DFT results

Q: What does PBEsol give for BaAs2 (barium arsenide) (P2_1/m, monoclinic)?
A: The volume of the unit cell (Z = 2) is 166.0 Å³.

Task: estimate the WC result for ScIrCoGa (F-43m).
Answer: conventional cell volume 224.6 Å³ and number of formula units Z 4

Q: What does SCAN give for LuNbO4 (I41/amd)?
A: The volume of the unit cell (24 atoms) is 333.5 Å³ and the volume per atom is 13.90 Å³.

Task: estimate the r2SCAN result for YGe2 (P6/mmm).
Answer: volume of the unit cell 64.49 Å³, number of formula units Z 1 and volume per atom 21.50 Å³

Q: What does r2SCAN give for Sr2BeSi2O7 (P-42_1m, tetragonal)?
A: The volume of the unit cell (Z = 2) is 300.2 Å³.

Task: estimate the optB86b-vdW result for alpha-MnS (Fm-3m, cubic).
Answer: cell volume 130.4 Å³, number of atoms in the cell 8 and volume per atom 16.30 Å³

Task: estimate the r2SCAN result for the Ti-Nb compound TiNb2 (P-3m1, trigonal).
Answer: unit cell volume 53.07 Å³ and number of atoms in the cell 3

Q: What does r2SCAN give for Hf3ZnN (hafnium zinc nitride) (Cmcm, orthorhombic)?
A: The volume of the conventional unit cell (20 atoms) is 325.8 Å³ and the volume per atom is 16.29 Å³.

Task: estimate the PBE result for CsNi4H2Se2 (Cmmm, orthorhombic).
Answer: cell volume 274.1 Å³ and number of formula units Z 2

Task: estimate the PBEsol result for LiInTe2 (lithium indium telluride) (I4/mcm, tetragonal).
Answer: volume of the conventional unit cell (Z = 4) 448.8 Å³

Q: What does r2SCAN give for the Sr-Ca-Mg compound SrCa3Mg (Pm-3m, cubic)?
A: The unit cell volume (Z = 3) is 616.4 Å³.

Task: estimate the LDA result for WGe2 (tungsten germanide) (I4/mmm, tetragonal).
Answer: volume of the unit cell 87.68 Å³ and number of formula units Z 2

Q: What does r2SCAN give for Sr6MgIn (I4/mmm)?
A: The volume of the conventional unit cell is 727.0 Å³, the number of atoms in the cell is 16 and the volume per atom is 45.44 Å³.

Task: estimate the r2SCAN result for the Hf-Pd-In compound Hf4Pd5In (P4/mmm, tetragonal).
Answer: unit-cell volume (10 atoms) 181.2 Å³

Q: What does r2SCAN give for delafossite LuAgO2?
A: The unit-cell volume (hexagonal axes, Z = 3) is 187.2 Å³.

Task: estimate the r2SCAN result for KS2O3 (Cc, monoclinic).
Answer: unit cell volume (96 atoms) 1761 Å³

Task: estimate the GFN1-xTB (tight binding) result for SnSi9 (I-4).
Answer: cell volume V 454.0 Å³ and number of formula units Z 2

Q: What does BEEF-vdW give for PbGe7 (lead germanide) (I-42m, tetragonal)?
A: The conventional cell volume is 425.7 Å³ and the number of formula units Z is 2.

Q: What does MACE-MPA-0 (machine-learned potential) give for Rh3Cu3Al2 (R-3m)?
A: The cell volume V (hexagonal axes, Z = 3) is 326.7 Å³.

Task: estimate the r2SCAN result for CaPb2WO6 (R3).
Answer: unit cell volume (hexagonal axes) 433.2 Å³ and number of formula units Z 3

Q: What does r2SCAN+rVV10 give for the Pt-Cu compound Pt3Cu (P6_3/mmc, hexagonal)?
A: The unit cell volume is 115.2 Å³, the number of formula units Z is 2 and the volume per atom is 14.40 Å³.

Task: estimate the r2SCAN result for rock-salt BaS (Fm-3m, cubic).
Answer: unit cell volume 265.4 Å³, number of atoms in the cell 8 and volume per atom 33.18 Å³

Q: What does HSE06 give for the V-Mo-Ti-Cr compound V6Mo3Ti2Cr (Immm, orthorhombic)?
A: The unit cell volume (Z = 2) is 337.3 Å³.

Q: What does r2SCAN+rVV10 give for Sn6GeF16 (C2/c, monoclinic)?
A: The volume of the conventional unit cell is 1452 Å³, the number of atoms in the cell is 92 and the volume per atom is 15.78 Å³.

Q: What does PBE give for the Ra-Ba compound Ra3Ba (Pm-3m, cubic)?
A: The conventional cell volume (4 atoms) is 278.2 Å³ and the volume per atom is 69.56 Å³.

Task: estimate the PBE result for Al2B3N4P (Imm2, orthorhombic).
Answer: unit cell volume 178.0 Å³ and number of atoms in the cell 20

Q: What does optB86b-vdW give for BiTeI (P-3m1, trigonal)?
A: The unit cell volume is 229.0 Å³, the number of formula units Z is 2 and the volume per atom is 38.17 Å³.

Task: estimate the HSE06+D3 result for AlBr2I (P-1, triclinic).
Answer: unit cell volume 324.8 Å³, number of formula units Z 2 and volume per atom 40.59 Å³

Q: What does r2SCAN give for TiV3C4 (titanium vanadium carbide) (Pm-3m, cubic)?
A: The volume of the conventional unit cell (8 atoms) is 73.44 Å³ and the volume per atom is 9.180 Å³.

Q: What does PET-OMat-S+D3(BJ) (machine-learned potential) give for Co4Sb3AsS4 (P1, triclinic)?
A: The unit cell volume is 186.8 Å³, the number of formula units Z is 1 and the volume per atom is 15.57 Å³.

Task: estimate the LDA result for LuZnPO (R-3m, rhombohedral).
Answer: unit cell volume (hexagonal axes, 24 atoms) 360.7 Å³

Q: What does r2SCAN give for Na2SnO3 (C2/m)?
A: The volume of the unit cell is 288.2 Å³ and the number of atoms in the cell is 24.